| Formula | Space group | Functional | Energy above hull [meV/atom] | Cohesive energy [eV/atom] | States at Fermi level [per eV per atom] | Unenhanced Sommerfeld coefficient [mJ/(mol K²)] | Density [g/cm³] |
|---|---|---|---|---|---|---|---|
| Pd2In3 | P-3m1 | r²SCAN | 0.0 | 3.63 | 0.27 | 3.15 | 9.27 |